At the r2SCAN+U level, CoFeO(PO4) (Pnma) shows a single-axis rms displacement u_rms (Co, 298 K) of 0.075 Å, a single-axis rms displacement u_rms (Fe, 298 K) of 0.072 Å, a single-axis rms displacement u_rms (P, 298 K) of 0.065 Å and a single-axis rms displacement u_rms (O, 298 K) of 0.088 Å.

At the r2SCAN meta-GGA level, BiCu2O2(AsO4) (Pnma) shows a single-axis rms displacement u_rms (Bi, 298 K) of 0.084 Å, a single-axis rms displacement u_rms (Cu, 298 K) of 0.085 Å, a single-axis rms displacement u_rms (As, 298 K) of 0.074 Å and a single-axis rms displacement u_rms (O, 298 K) of 0.098 Å.

According to r2SCAN meta-GGA, BiCuOS (P4/nmm) has a single-axis rms displacement u_rms (Bi, 298 K) of 0.094 Å, a single-axis rms displacement u_rms (Cu, 298 K) of 0.142 Å, a single-axis rms displacement u_rms (O, 298 K) of 0.087 Å and a single-axis rms displacement u_rms (S, 298 K) of 0.100 Å.

According to r2SCAN meta-GGA, NiAs-type CrSb (P63/mmc) has a single-axis rms displacement u_rms (Cr, 298 K) of 0.078 Å and a single-axis rms displacement u_rms (Sb, 298 K) of 0.079 Å.

At the r2SCAN+rVV10 level, vacancy-ordered double perovskite Rb2PdBr6 shows a single-axis rms displacement u_rms (Rb, 298 K) of 0.171 Å, a single-axis rms displacement u_rms (Pd, 298 K) of 0.118 Å and a single-axis rms displacement u_rms (Br, 298 K) of 0.165 Å.

At the r2SCAN meta-GGA level, orthorhombic LaInO3 shows a single-axis rms displacement u_rms (La, 298 K) of 0.076 Å, a single-axis rms displacement u_rms (In, 298 K) of 0.064 Å and a single-axis rms displacement u_rms (O, 298 K) of 0.091 Å.

At the r2SCAN+rVV10 level, Ba4BiSbO (I4mm) shows a single-axis rms displacement u_rms (Ba, 298 K) of 0.119 Å, a single-axis rms displacement u_rms (Bi, 298 K) of 0.113 Å, a single-axis rms displacement u_rms (Sb, 298 K) of 0.107 Å and a single-axis rms displacement u_rms (O, 298 K) of 0.117 Å.